| Crystal | Symmetry | Method | Unit cell volume [Å³] | Number of atoms in the cell | Volume per atom [Å³] |
|---|---|---|---|---|---|
| Sb$_2$O$_3$ | Fd$\bar{3}$m, cubic | PBE0 | 1510 | 80 | 18.88 |